[r2SCAN] SrMgAg2Al2 (C2/m, monoclinic): volume of the conventional unit cell (Z = 2) = 269.5 Å³
[PBEsol] Al2CO (I-42d, tetragonal): volume of the conventional unit cell = 179.2 Å³, number of formula units Z = 4
[r2SCAN] Ag2ZnGeTe4 (I-4, tetragonal): volume of the conventional unit cell = 488.3 Å³, number of formula units Z = 2, volume per atom = 30.52 Å³
[r2SCAN+D4] CrSb2 (Pnnm): unit cell volume = 138.2 Å³, number of formula units Z = 2, volume per atom = 23.03 Å³
[r2SCAN0] beta-NbPt3: cell volume V (16 atoms) = 245.3 Å³
[PBE] GaAlNSb (Pmc21): unit cell volume (Z = 2) = 150.1 Å³
[r2SCAN] LiMgB2 (R3m): unit-cell volume (hexagonal axes) = 147.0 Å³, number of atoms in the cell = 12
[PET-OMat-S (machine-learned potential)] MgCN2 (Pnma, orthorhombic): conventional cell volume = 174.4 Å³, number of formula units Z = 4
[PBEsol] GaAl3B2P6 (P3m1): unit cell volume = 208.0 Å³, number of formula units Z = 1, volume per atom = 17.33 Å³
[r2SCAN] Pb3SnSe4 (R-3m, rhombohedral): unit cell volume (hexagonal axes, Z = 3) = 694.3 Å³
[PBEsol] Sc2Ti2SiGe (Imma, orthorhombic): volume of the unit cell = 427.0 Å³, number of atoms in the cell = 24
[PET-OMAD-S (machine-learned potential)] ZrTaGe2 (R-3m): unit cell volume (hexagonal axes, Z = 3) = 222.8 Å³
[r2SCAN] Cu2ZrAl (P4/mmm, tetragonal): unit cell volume = 59.88 Å³, number of formula units Z = 1
[MACE-MPA-0 (machine-learned potential)] zinc-blende InAs: cell volume V = 237.8 Å³, number of formula units Z = 4, volume per atom = 29.72 Å³
[CAM-B3LYP] PbCdSnS3 (P3m1) (remark: doubtful: it relaxed to a cell whose proportions differ from the given one's by over 8%): conventional cell volume (Z = 1) = 160.8 Å³
[r2SCAN+rVV10] KPtBr3 (P21/c, monoclinic): volume of the unit cell = 608.0 Å³, number of atoms in the cell = 20